First-principles data

AM05 predicts that BrF<sub>3</sub>Li<sub>2</sub>Pd (Amm2, orthorhombic) has a volume of the conventional unit cell (Z = 2) of 201.5 Å³ and a volume per atom of 14.39 Å³.
r²SCAN gives As<sub>2</sub>NaNbO<sub>7</sub> (P1, triclinic) a unit cell volume of 152.2 Å³ and a number of atoms in the cell of 11.
AM05 gives Cd<sub>3</sub>HgS<sub>4</sub> (Amm2, orthorhombic) a cell volume V of 425.1 Å³ and a number of formula units Z of 2.
PET-OMat-S (machine-learned potential) predicts that N<sub>2</sub>NbZr (P-6m2, hexagonal) has a volume of the unit cell (4 atoms) of 53.86 Å³.